Computed values

According to r2SCAN, the PdCo8(110) surface (space group I4/mmm, #139) (outermost layer 3 Co, subsurface 3 Co) has a vacuum work function of 4.32 eV.
At the r2SCAN level, the ZnBaSi(0001) surface (space group P6_3/mmc, #194) (outermost layer a half layer of Ba, subsurface ZnSi) shows a vacuum work function of 1.31 eV.
According to r2SCAN, the (10-11) surface of SrYPd4In2 (space group P-6m2) (ending in In over Pd) has a vacuum work function of 3.73 eV.
According to r2SCAN, the AgCoLa2(010) surface (space group P2_1/m, #11) (6.7 Å slab) has a vacuum work function of 2.63 eV.
At the PBEsol level, the (310) surface of Ca2CoPd2Si (space group C2/m) (no spin) shows a vacuum work function of 3.36 eV.
At the r2SCAN level, the (0001) surface of La2Ni2SbAs (space group P-6m2) (ending in half a plane of La over NiAs) shows a vacuum work function of 2.04 eV.
At the r2SCAN level, the NiW2P3(100) surface (space group C2/m, #12) (outermost layer a half layer of P, subsurface 2 Ni) shows a vacuum work function of 5.11 eV.
At the PBEsol level, the Co2Mn(010) surface (space group Cmcm, #63) (6.3 Å slab) shows a vacuum work function of 5.17 eV.
According to r2SCAN, the (111) surface of antiperovskite Mn3NiN (space group Pm-3m) (ending in N over Mn3Ni) has a vacuum work function of 5.26 eV.
At the r2SCAN+rVV10 level, the Sc5SbSe4(011) surface (space group Immm, #71) shows a vacuum work function of 2.63 eV.
At the r2SCAN level, the Ir2AlO6(211) surface (space group Pbcn, #60) shows a vacuum work function of 5.77 eV.
At the r2SCAN level, the Mn2Zr(10-12) surface (space group P6_3/mmc, #194) shows a vacuum work function of 3.66 eV.
At the r2SCAN level, the (010) surface of Fe4AlGe (space group C2/m) shows a vacuum work function of 4.55 eV.
According to HSE06, the AuPdV(110) surface (space group I4mm, #107) (5.8 Å slab) has a vacuum work function of 4.68 eV.
At the r2SCAN level, the SnGaNi(110) surface (space group F-43m, #216) (spin-unpolarized) shows a vacuum work function of 4.63 eV.
At the r2SCAN level, the Heusler InMnCu2(100) surface (outermost layer 2 Cu, subsurface MnIn) shows a vacuum work function of 4.30 eV.